Computed values

At the r²SCAN level, Mg4Pd3As (R-3m) (remark: metallic, and in good metals electrons carry most of the heat) shows a bulk over shear modulus of 4.34, a longitudinal sound speed of 4.24 km/s, a transverse sound speed of 1.78 km/s, a mean sound speed of 2.01 km/s, a Debye temperature of 235 K and a minimum lattice thermal conductivity of 0.67 W/(m K).

According to r²SCAN, Ti5CuSb2 (I4/mcm) (remark: metallic, and in good metals electrons carry most of the heat) has a bulk over shear modulus of 2.00, a longitudinal sound speed of 5.59 km/s, a transverse sound speed of 3.06 km/s, a mean sound speed of 3.41 km/s, a Debye temperature of 392 K and a minimum lattice thermal conductivity of 0.97 W/(m K).

At the r²SCAN level, Ca2PtZn2 (C2/c) (remark: metallic, and in good metals electrons carry most of the heat) shows a bulk over shear modulus of 2.68, a longitudinal sound speed of 3.49 km/s, a transverse sound speed of 1.74 km/s, a mean sound speed of 1.96 km/s, a Debye temperature of 209 K and a minimum lattice thermal conductivity of 0.50 W/(m K).

At the r²SCAN level, ScHf3N (Pmn21) (remark: metallic, and in good metals electrons carry most of the heat) shows a bulk over shear modulus of 1.76, a longitudinal sound speed of 4.47 km/s, a transverse sound speed of 2.54 km/s, a mean sound speed of 2.83 km/s, a Debye temperature of 317 K and a minimum lattice thermal conductivity of 0.76 W/(m K).